DFT results

We ran r2SCAN+U+rVV10 on KCoMnCl6 (P1) and found that its net spin moment is 0.0 μ_B/atom. When Ca2AlNbO6 (P21/c) is calculated with r²SCAN, the net spin moment is 0.0 μ_B/atom. We ran r²SCAN on LiAgTiF6 (P-31c) and found that its net spin moment is 0.0 μ_B/atom. We ran r²SCAN on CuMnCr4Se8 (F-43m) and found that its net spin moment is 1.1 μ_B/atom. When KAsTeO6 (Imma) is calculated with r²SCAN, the net spin moment is 0.0 μ_B/atom. When BaPtAuSn2 (P4/nmm) is calculated with r²SCAN, the net spin moment is 0.0 μ_B/atom. We ran rVV10 on kamiokite (Fe2Mo3O8) (remark: in its own antiferromagnetic order) and found that its net spin moment is 0.0 μ_B/atom. We ran r²SCAN on EuZnBi (P63/mmc) and found that its net spin moment is 2.4 μ_B/atom.